Computed values

half-Heusler TaPtGa by r²SCAN -> largest linear electro-optic coefficient 2.07 pm/V, largest EO figure of merit n³r 164 pm/V, maximum electro-optic figure of merit n³r/ε (ε along the field) 6.86 pm/V, index of refraction (n) 4.292
ZnMo$_{2}$O$_{7}$ (P2$_{1}$, No. 4) by r²SCAN -> largest linear electro-optic coefficient 10.8 pm/V, largest EO figure of merit n³r 55.5 pm/V, maximum electro-optic figure of merit n³r/ε (ε along the field) 6.69 pm/V
La$_{2}$Ti$_{2}$O$_{7}$ (Cmc2$_{1}$, No. 36) by r²SCAN -> largest linear electro-optic coefficient 21.7 pm/V, largest EO figure of merit n³r 261 pm/V, maximum electro-optic figure of merit n³r/ε (ε along the field) 4.85 pm/V
Li$_{5}$BiO$_{5}$ (C2/m, No. 12) by r²SCAN -> largest linear electro-optic coefficient 0.00 pm/V, largest EO figure of merit n³r 0.00 pm/V, maximum electro-optic figure of merit n³r/ε (ε along the field) 0.00 pm/V